{"compound": "orthorhombic cadmium tin sulfide Cd2SnS4", "space_group": "Imma", "method": "HSE", "calculated least direct gap [eV]": 1.27}
{"compound": "hexagonal lithium magnesium antimonide LiMgSb", "space_group": "P6_3mc", "method": "r²SCANh", "calculated least direct gap [eV]": 2.44, "density [g/cm³]": 3.49, "energy above competing phases [meV/atom]": 78}
{"compound": "tetragonal Cu6La4O4Se5", "space_group": "I4/mmm", "method": "r²SCAN", "calculated least direct gap [eV]": 1.16}
{"compound": "rhombohedral CsClO3", "space_group": "R3m", "method": "r²SCAN0", "calculated least direct gap [eV]": 8.23, "density [g/cm³]": 3.71, "energy above competing phases [meV/atom]": 152, "observed": "density = 3.57 g/cm³ (hexagonal, 298 K)"}